First-principles data

compound, space group, system, theory, remark, result
crystalline V/a-HfO2 gate stack, -, -, r2SCAN, a learned potential made the glass, work function of the parted electrode 4.660 eV; unrelaxed work of separation 3.660 J/m²
cubic TiN(100)/tetragonal Ba2SnO4(001) junction, -, -, r2SCAN+rVV10, -, shortest distance across 1.86 Å; interface dipole 2.31 eV
triclinic As2O13V4, P1, -, r2SCAN, -, energy above hull 24 meV/atom; cohesive energy 5.36 eV/atom; density 4.46 g/cm³
trigonal Ba3HfO9TiZr, P3m1, -, PBEsol, -, bulk modulus 170 GPa
Ca3YZr2N6, C2/m, "(010) surface, 10.0 Å film", HISS, doubtful: it includes the strain energy of another functional's geometry, surface energy 2.1 J/m2
TlCaNdCl6, P-31c, -, r2SCAN+rVV10, -, formation energy -2.4 eV/atom
rhombohedral Al2MoTe4, R-3m, -, r2SCAN+rVV10, the magnetic order is undecided, largest atomic moment 1.69 μB; magnetisation 0.00 T; lead of parallel spins over the best other order -1 meV per magnetic atom
rhombohedral CdHg2Se5Zn2, R3m, -, SevenNet-l3i5 (machine-learned potential), -, lowest optical phonon at the zone centre (negative if imaginary) 19.69 cm⁻¹
tetragonal CuGeS4Y, I-4, -, PBEsol, -, elastic constant C13 22.35 GPa; elastic constant C33 34.56 GPa; elastic constant C44 21.36 GPa; Poisson's ratio (Hill average) 0.251; longitudinal speed of sound in a polycrystal 3.993 km/s; transverse speed of sound in a polycrystal 2.301 km/s
triclinic Na3VO2(HIO6)·5H2O, P-1, -, r2SCAN+rVV10 shifted to the HSE06 gap, -, onset of direct absorption at 1 per μm 4.78 eV; computed onset above band gap 0.21 eV; onset of direct absorption at 10 per μm 4.84 eV; direct absorption at 589 nm 0.00 per μm; efficiency of an ideal solar cell 0.5 μm thick by direct absorption 0.0 %
cubic MoV, Pm-3m, -, r2SCAN, -, density of states within about 0.2 eV of the Fermi level 0.678 states/eV per atom; mean Fermi velocity 6.679 10⁵ m/s
orthorhombic CuSScSe2Sr, Cmcm, "V_{Sr}, in the growth that favours it most", r2SCAN with HSE06 band edges, further charges may be stable, formation energy with Fermi level at valence band top (charge -1) 1.39 eV; formation energy with Fermi level at valence band top (charge -2) 1.54 eV